DFT results

PBEsol+D3(BJ) run on tin(IV) sulfide in No. 166, sheet, 2L finished: valence band maximum below the vacuum level = 6.76 eV; vs experiment: SnS2 (P-3m1): surface ionisation energy = 6.44 eV (single crystal, 300 K, slight surface contamination, possible band bending, XPS)
MACE-MPA-0 (machine-learned potential) run on ordered Sr0.5Ca0.5YAu2Zn2 in No. 12, -2.4% (001) biaxial strain finished: minimum optical phonon frequency ω_min at the Γ point (imaginary modes negative) = 42.84 cm^-1
DFT (r2SCAN) run on Bi8Mg4Eu3Sr in No. 38 finished: formation energy from the elements = -0.72 eV/atom
DFT (r2SCAN) run on ZnNi3Mn2 in No. 123 finished: reflectivity for light of wavelength 450 nm = 42 %, reflectivity for light of wavelength 550 nm = 49 %, reflectivity for light of wavelength 633 nm = 51 %, reflectivity for light of wavelength 650 nm = 52 %
DFT (r2SCAN) run on TiBaN2 in No. 129 finished: bulk modulus B0 = 111 GPa
DFT (PBEsol) run on sylvanite AgAuTe4, neutral V_Ag, supercell size: 24 atoms finished: average outward movement of the atoms coordinating the defect site = -0.053 Å, maximum change in position of a host atom = 0.163 Å
r2SCAN+rVV10 run on InCs6As3 in No. 11 finished: As 4s-band center vs. VBM (occupied states) = -9.03 eV, 4p orbital population per As atom (occupied states) = 4.5, As 4p-band center vs. VBM (occupied states) = -0.73 eV
DSH run on ordered CuAl0.5In0.5Br4 in No. 5, superlattice with 2/2 periodicity finished: computed band gap = 5.05 eV
DFT (r2SCAN) run on CuNi2Nb in No. 123 finished: mean atomic volume = 12.7 A^3/atom
DFT (r2SCAN) run on Ga2SrBa2O6 in No. 139 finished: ab-plane effective electron mass = 0.31 m₀, electron effective mass along c = 0.97 m₀
r2SCAN+rVV10 with HSE06 band edges run on ordered ZnTe0.75Se0.25 in No. 215, Co_Zn, in the growth environment that most promotes this defect finished: defect formation energy of the +1 charge state for EF at the valence band edge = 0.92 eV, defect formation energy of the 0 charge state for EF at the valence band edge = 0.40 eV, defect formation energy of the -1 charge state for EF at the valence band edge = 1.81 eV
DFT (r2SCAN) run on Sc2Au3 in I4/mmm finished: ρλ along the worst axis = 16.7 ×10⁻¹⁶ Ω m²
hybrid DFT (HSE06) run on silver hexafluorotantalate in No. 166 finished: computed smallest direct gap = 5.837 eV
DFT (r2SCAN) run on In12Ga2Sn5 in C2/m finished: density of states at the Fermi energy = 0.47 per eV per atom
r2SCAN+rVV10 run on amorphous 65SiO2·5B2O3·17.6K2O·7.5CaO·4.9MgO (remark: a learned potential made the glass) finished: harmonic specific heat at 100 K = 0.341 J/g·K, harmonic specific heat at 150 K = 0.479 J/g·K, harmonic specific heat at 200 K = 0.588 J/g·K, harmonic specific heat at 250 K = 0.676 J/g·K, harmonic specific heat at 300 K = 0.748 J/g·K, harmonic specific heat at 400 K = 0.856 J/g·K
rVV10 run on Sn2MoHfSe8 in No. 12 (remark: not the ground state; without LO-TO splitting) finished: maximum zone-center phonon frequency (no LO-TO splitting) = 209 cm^-1
hybrid DFT (HSE06) run on Ra2H3Cl in No. 164 finished: computed band gap = 3.34 eV
r2SCAN+U run on NpNiAg2O6 in No. 148 finished: modulus of the Ni atomic spin moment with SO coupling = 1.59 μ_B, modulus of the Np atomic spin moment with SO coupling = 0.20 μ_B, net spin moment μS from a spin-orbit calculation = 1.05 μB per formula unit
r2SCAN with spin–orbit coupling run on V2MnAgO7 in No. 5 finished: magnetic anisotropy energy density = 0.75 MJ/m³, magnetic anisotropy ΔE = 0.67 meV per magnetic atom, anisotropy field Ba = 5.8 T, dimensionless magnetic hardness (κ) = 2.99, BH_max limit = 21 kJ/m³, net spin magnetization = 0.33 T
r2SCAN with HSE06 band edges run on podlesnoite (BaCa2C2O6F2), O_F, in the growth environment that most promotes this defect finished: formation energy with the Fermi level at midgap = 0.57 eV
DFT (PBEsol) run on VMg2O3 in No. 71 finished: bulk modulus B0 = 172 GPa
r2SCAN with spin–orbit coupling run on SnZnLi2Se4 in No. 7, electrons finished: thermopower at 600 K for a doping level of 1e+18 cm⁻³ = -535 uV/K, thermopower at 600 K for a doping level of 1e+19 cm⁻³ = -346 uV/K, thermopower at 600 K for a doping level of 1e+20 cm⁻³ = -203 uV/K, thermopower at 600 K for a doping level of 1e+21 cm⁻³ = -96 uV/K
r2SCAN with HSE06 band edges run on Ga2Si2O7 in P21/c, F on O's site, site 4e at 0.3 0.51 0.15 finished: no-phonon line energy for hole trapping by the defect in charge state 0 = 4.42 eV, relaxation energy E_rel (hole capture, initial charge 0) = 1.75 eV, mean phonon energy Eph for capture of a hole by the 0 charge state = 63 meV, lower bound to the Huang-Rhys S factor for hole capture at a centre in charge state 0 = 27.8, classical barrier for nonradiative hole capture in charge state 0 = 1.02 eV, PL peak position for radiative hole capture by the 0 charge state = 2.67 eV
DFT (r2SCAN) run on ReLi5O6 in No. 12 finished: static relative permittivity = 20.3
DFT (r2SCAN) run on GaMn4Ta3 in No. 123 finished: imaginary part of the interband dielectric function at 3 eV = 21, imaginary part of the interband dielectric function at 5 eV = 13
PBE0 run on hexagonal boron nitride, N_B-V_B complex (remark: N_B–v_B(+2) may not be converged; N_B(+2) may not be converged; v_B can rearrange into a lower defect) finished: pairing energy (N_B^{+2} + V_B^{0} ⇌ (N_B–V_B)^{+2}, positive = bound) = 3.87 eV
r2SCAN+rVV10 run on Cs2NaCmAt6 in No. 225 finished: distance to the convex hull = 26 meV per atom, ρ_calc = 6.07 g/cm^3, net magnetisation = 0.00 μB per formula unit, formation energy per atom including spin-orbit coupling = -1.265 eV/atom
DFT (r2SCAN) run on Ga2Rh2La(100) surface in No. 129, terminated by Ga2Rh2La over Ga2Rh2La finished: surface energy per unit area = 1.38 J/m^2
DFT (r2SCAN) run on Ag2GeS3 in No. 36, self-trapped electron (remark: no self-trapped carrier was found) finished: self-trapping energy = 0.00 eV
DFT (r2SCAN) run on TiCoNi2 in Cmcm finished: average energy of a set of vacancies = 1.93 eV
r2SCAN+U run on NaNi(SO4)F·2H2O in P21/m finished: net magnetic moment μ = 0.00 μ_B/atom
HSE06 with spin–orbit coupling run on BeCdTe2 in No. 122, electrons finished: largest ratio of power factor to scattering time at 300 K with a thermopower of at least 100 μV/K in magnitude = 12 ×10¹⁰ W/(m K² s)